Within SCAN, C$_{20}$H$_{17}$ClN$_{2}$O$_{4}$ (P1, triclinic) (at p = 4 GPa) (remark: doubtful) is found to have a directional harmonic mean hole mass ⟨1/m$_{h}$*⟩⁻¹ of 2.513 m0.